At the r2SCAN meta-GGA level, orthorhombic Nb1 Ni1 Si1 (Cmcm, no. 63) shows a D_calc of 7.64 g/cc, an energy above the lowest-energy combination of other phases of 68 meV/atom, an E_coh of 5.94 eV/atom and an electronic density of states at the Fermi level N(EF) of 0.49 per eV per atom.